Calculated properties

Calculations on rhombohedral CaLa₂Rh in R3̄m, no. 166 with r²SCAN yield a ρ_calc of 4.74 g/cm3. With r2SCAN+rVV10, we obtain for CoSn₂(100) on SbI₃(0001) a minimum distance across the interface d_min of 3.34 Å and an interface dipole barrier of 0.05 eV. With r2SCAN+rVV10, we obtain for triclinic C₂₆H₃₂Cl₂MnN₄O₂ in P1̄, no. 2 a site-resolved magnetic moment (Mn) of 4.21 μ_B. Calculations on triclinic LiCu₅Al₆Si₁₁P₂₀Se₄ in P1, no. 1 with MPB, on r2SCAN with the gap of HSE06 yield a minimum waveguide pitch (two guides, λ = 1310 nm) of 1025 nm. With r2SCAN+rVV10, we obtain for orthorhombic CuPd₂F₁₁ in Ibam, no. 72 a density of states at the Fermi energy of 0.72 per eV per atom. Calculations on hexagonal TlScTe₂ in P6₃/mmc, no. 194 with r2SCAN+rVV10 yield a principal EFG component V_zz at the Te site of 3.42 ×10²¹ V/m² and a tellurium electric field gradient (EFG) asymmetry parameter of 0.00. Calculations on the (112̄0) surface of hexagonal Rh₂Sn₃ in P6₃/mmc, no. 194 (d_slab = 6.3 Å) with r²SCAN yield a work function Φ of 4.60 eV. Calculations on orthorhombic AgCuSbS₄ in Imma, no. 74 with r²SCAN yield a density of states at the Fermi energy of 0.11 per eV per atom. With GFN1-xTB (tight binding), we obtain for orthorhombic Ga₂Al₂As₃Sb in Fmm2, no. 42 a θ_D from elastic constants of 263.5 K. With r²SCAN, we obtain for tetragonal Ti₂VIr in P4/mmm, no. 123 an unsigned quadrupole coupling constant (QCC) of V of 5.77 MHz and a highest nuclear quadrupole resonance frequency of vanadium of 1.24 MHz. With HSE, we obtain for Pb2Bi2S5 in P3m1 (P3m1 order with 36% unlike pairs) (remark: doubtful: it includes the strain energy of another functional's geometry) a formation energy per atom of -0.38 eV/atom. With r2SCAN + SOC, we obtain for electron transport in orthorhombic LuAlO₃ in Imma, no. 74 a maximum power factor divided by relaxation time at room temperature of 3.6 ×10¹⁰ W/(m K² s), a maximum power factor divided by relaxation time at 600 K of 10 ×10¹⁰ W/(m K² s) and a maximum power factor divided by relaxation time at 900 K of 18 ×10¹⁰ W/(m K² s).